DFT results

Crystal, Space group, System, Method, Remark, Result
strontium plutonium oxide SrPuO₄, C2/m, -, r2SCAN, -, C46 7.3 GPa
strontium iron rhodium oxide Sr₂FeRhO₆, R-3, -, r2SCAN+U, -, Rh-site Vzz 0.27 ×10²¹ V/m²; asymmetry parameter η of the Rh EFG tensor 0.00; O-site Vzz 9.51 ×10²¹ V/m²; asymmetry parameter η of the O EFG tensor 0.05; magnitude of e²qQ/h at the O site 5.89 MHz; highest pure quadrupole resonance frequency of oxygen 1.77 MHz
Fe(110)–ML MoSi₂N₄ interface, -, -, r2SCAN+rVV10 with HSE06 band edges, "this method failed a lab check: a barrier's change between two contacts, against spectra", n-type barrier height 0.327 eV; p-type barrier height 2.05 eV
actinium silicide AcSi, Cmcm, (043)-oriented surface, r2SCAN+rVV10, -, surface formation energy 1.0 J/m²
"melt-quenched amorphous TeO₂–B₂O₃ (70 mol% TeO₂, 30 mol% B₂O₃)", -, -, r2SCAN+rVV10, a learned potential made the glass; this method failed its lab check; its conductivities tend to be low, Allen–Feldman thermal conductivity κAF at T = 600 K 0.564 W/mK
anti-Ruddlesden-Popper Ca₄P₂O, -, -, r2SCAN shifted to the HSE06 gap, -, refractive index n (λ → ∞) 2.52; high-frequency relative permittivity 6.34; index of refraction at 589 nm 2.82; optical anisotropy Δn in the long-wavelength limit 0.076; Δn at 589 nm 0.196; direct optical absorption onset E_onset at 1 μm⁻¹ 2.31 eV
rubidium cerium manganese telluride RbCeMnTe₃, Cmcm, -, r2SCAN+rVV10, -, E_hull 5 meV atom⁻¹; energy of cohesion 4.00 eV atom⁻¹; calculated density 5.06 g/cc; formation enthalpy with spin-orbit coupling -1.297 eV atom⁻¹
Zn₂GeO₃, P2₁, -, r2SCAN, -, formation energy -1.5 eV atom⁻¹
MgSc2O4, Fd-3m, -, r2SCAN, -, magnetic moment 0.0 Bohr magnetons per atom
Ca₄Al₆O₁₃(100)/Li₃NbO₄(100), -, -, r2SCAN+rVV10 with HSE06 band edges, -, hole barrier from the film into the substrate -0.401 eV; electron barrier from the substrate into the film -0.289 eV
intermetallic ScMg₄Pt₁₅, P4/mmm, -, r2SCAN, -, width of the energy range where the principal components of Re ε differ in sign 0.00 eV; interband ε2 averaged over 800–2500 nm 34
AgInS₂(110)/MgAl₂Se₄(0001), -, -, r2SCAN+rVV10 with HSE06 band edges, -, hole barrier from the film into the substrate -0.83 eV; electron barrier from the substrate into the film -1.33 eV
Al31HfO48, R3, -, r2SCAN, -, average volume per atom 9 Å3/atom
LaNiSnGe2, I4mm, -, SevenNet-l3i5 (machine-learned potential), -, Hill-averaged shear modulus GH 20.35 GPa; Young's modulus (Voigt–Reuss–Hill average) 56.52 GPa; stiffness matrix element C11 120.7 GPa; stiffness matrix element C12 75.11 GPa; stiffness matrix element C13 64.46 GPa; stiffness matrix element C33 112.5 GPa
lithium strontium iridium oxide LiSr₇Ir₁₆O₄₈, Cm, -, r2SCAN, -, DOS at the Fermi level 0.00 per eV per atom
SnTaS2, P63/mmc, -, r2SCAN+rVV10, -, incompressibility 84 GPa